r2SCAN with HSE06 band edges gives LaGa₂/N-terminated diamond(110) (remark: this method failed its lab check) an electron barrier of 2.74 eV and a hole barrier of 2.55 eV.
r2SCAN+rVV10 with HSE06 band edges gives Pm-3m LaSn3(110) on F-43m CdS(110) (remark: this method failed a lab check: a barrier's change between two metals on one substrate) an electron barrier of 0.15 eV and a hole barrier of 1.96 eV.
r2SCAN+rVV10 with HSE06 band edges predicts that a cubic Au(110)/rhombohedral CaSnO₃(011̄2) stack (remark: this method failed a lab check: a barrier's change between two metals on one substrate) has an electron barrier of 1.71 eV and a hole barrier of 3.09 eV.
r2SCAN+rVV10 with HSE06 band edges predicts that the GaPO₄(011̄2)–Pt₃Sn(111) interface has an electron barrier of 2.92 eV.